When GeSc2Se2Te2 (space group Imm2, orthorhombic) is calculated with PET-OMAD-S (machine-learned potential), the conventional cell volume is 356.0 Å³ and the number of formula units Z is 2.

When cotunnite (PbCl2) is calculated with DFT-HSE06, the conventional cell volume (Z = 4) is 332.5 Å³.

We ran DFT-r2SCAN on K2LiCuS2 (space group P-4m2, tetragonal) and found that its conventional cell volume is 124.1 Å³ and its number of atoms in the cell is 6.

When SnMoO5 (space group Pm, monoclinic) is calculated with DFT-PBE, the conventional cell volume is 97.92 Å³ and the number of atoms in the cell is 7.

When SrIn2 (space group P4/nmm, tetragonal) is calculated with r2SCAN+D3(BJ), the conventional cell volume (Z = 2) is 184.5 Å³.

We ran DFT-PBEsol on SrTa2S4O2 (space group C2, monoclinic) and found that its conventional cell volume (18 atoms) is 359.2 Å³.

We ran DFT-r2SCAN on CoCd2O3 (space group Cc) (remark: not the ground state) and found that its conventional cell volume (Z = 4) is 349.7 Å³.

When K2Li2SSe (space group P4mm, tetragonal) is calculated with WC, the conventional cell volume is 135.7 Å³ and the number of formula units Z is 1.